V-Mo compound V$_{3}$Mo$_{2}$ (No. 166) / PBEsol / cell volume V (hexagonal axes) 207.3 Å³ / number of formula units Z 3
B$_{2}$NSb (No. 156) / LDA / unit-cell volume (Z = 3) 161.8 Å³
In$_{2}$GaP$_{2}$As (No. 44) / PBE+D2 / unit-cell volume 287.0 Å³ / number of atoms in the cell 12 / volume per atom 23.92 Å³
chalcopyrite copper aluminium diselenide (No. 122) / PBEsol / volume of the conventional unit cell (16 atoms) 341.4 Å³
V-Pd compound VPd$_{3}$ (No. 194) / MEAM (force field) / unit cell volume (Z = 2) 115.9 Å³
lithium thallium manganese chloride LiTl$_{3}$Mn$_{2}$Cl$_{9}$ (No. 164) / r²SCAN+U / conventional cell volume (Z = 1) 365.7 Å³ / volume per atom 24.38 Å³
Nb-Co-Al compound NbCo$_{3}$Al$_{2}$ (No. 123) / HSE06 / unit-cell volume 71.71 Å³ / number of formula units Z 1
barium strontium fluoride BaSrF$_{2}$ (No. 12) / PBEsol / volume of the unit cell 219.6 Å³ / number of atoms in the cell 8